DFT results

CuHfP2 in P4/nmm
functional: MS2
unit cell volume: 117.1 Å³
number of atoms in the cell: 8

C2HfTi3 in Pm
functional: DFT-r2SCAN
unit cell volume: 84.07 Å³
number of formula units Z: 1

ordered CdTe0.5S0.5 in R3m
functional: r²SCAN+rVV10
unit cell volume (hexagonal axes, 12 atoms): 354.8 Å³

MgPbSSe in P4/mmm
functional: DFT-PBEsol
conventional cell volume: 94.68 Å³
number of formula units Z: 1

Al5As2NP2 in R3m
functional: CHGNet 0.3.0 (machine-learned potential)
unit-cell volume (hexagonal axes): 585.7 Å³
number of formula units Z: 3
volume per atom: 19.52 Å³

HfN3RuZr in P-3m1
functional: MACE-MPA-0 (machine-learned potential)
unit cell volume (Z = 2): 137.0 Å³

melilite-type Eu2MnO7Si2
functional: r²SCAN+U
cell volume (24 atoms): 339.6 Å³
volume per atom: 14.15 Å³

perovskite barium tin oxide
functional: HSEsol
volume of the conventional unit cell (5 atoms): 68.30 Å³
volume per atom: 13.66 Å³

Ca2P in Pnnm
functional: WC
volume of the unit cell: 186.5 Å³
number of atoms in the cell: 6

Ce2CoGe in Amm2
functional: DFT-r2SCAN
conventional cell volume: 181.1 Å³
number of atoms in the cell: 8

C4Hf6N3Zr in R3m
functional: DFT-r2SCAN
unit cell volume (hexagonal axes): 512.3 Å³
number of atoms in the cell: 42
volume per atom: 12.20 Å³

Cl4KRbSr in I4mm
functional: r²SCAN+rVV10
unit-cell volume (Z = 2): 500.9 Å³